With optB88-vdW, we obtain for monoclinic Au2Ga2SbBi3 [No. 6] a unit cell volume (Z = 1) of 217.6 Å³.

With GFN1-xTB (tight binding), we obtain for TiVCN [P4/mmm] a unit cell volume (Z = 1) of 35.23 Å³.

Calculations on hexagonal ScSH [No. 187] with DFT (r2SCAN) yield a unit cell volume (Z = 1) of 37.53 Å³.

Calculations on orthorhombic Mg5In [No. 38] with DFT-PBEsol yield a unit cell volume (Z = 2) of 269.7 Å³.

Calculations on KLiTa2O6 [R32] with DFT-PBE yield a unit cell volume (hexagonal axes) of 371.2 Å³ and a number of formula units Z of 3.

With TM, we obtain for MgCu2HfTe4 [I-42m] a unit cell volume of 464.2 Å³, a number of atoms in the cell of 16 and a volume per atom of 29.01 Å³.

Calculations on trigonal Ta3Mo2WN6 [No. 143] with DFT-PBEsol yield a unit cell volume of 132.0 Å³ and a number of atoms in the cell of 12.

Calculations on rhombohedral ordered SnTe0.8Se0.2 [No. 166] with vdW-DF-cx yield a unit cell volume (hexagonal axes) of 913.8 Å³ and a number of atoms in the cell of 30.

Calculations on In6Al3GaP4As6 [Pm] with DFT (r2SCAN) yield a unit cell volume of 501.3 Å³ and a number of formula units Z of 1.

With DFT (r2SCAN), we obtain for rhombohedral Tl2ZrTeO6 [No. 146] a unit cell volume (hexagonal axes) of 552.3 Å³ and a number of formula units Z of 3.

Calculations on alpha-tantalum hemicarbide [No. 164] with DFT-PBEsol yield a unit cell volume of 40.91 Å³, a number of formula units Z of 1 and a volume per atom of 13.64 Å³.

With r2SCAN+rVV10, we obtain for monoclinic Cs4In3AlSi2P8 [No. 5] a unit cell volume of 998.6 Å³ and a number of formula units Z of 2.

Calculations on L12 VRh3 with DFT (LDA) yield a unit cell volume (4 atoms) of 51.93 Å³ and a volume per atom of 12.98 Å³.

With DFT (r2SCAN), we obtain for cubic vanadium carbide a unit cell volume of 71.38 Å³, a number of atoms in the cell of 8 and a volume per atom of 8.923 Å³.

With r2SCAN+rVV10, we obtain for trigonal HgCd2F6 [No. 164] a unit cell volume of 119.5 Å³ and a number of formula units Z of 1.

With r2SCAN+U, we obtain for double perovskite Ca2FeWO6 a unit cell volume of 232.6 Å³ and a number of atoms in the cell of 20.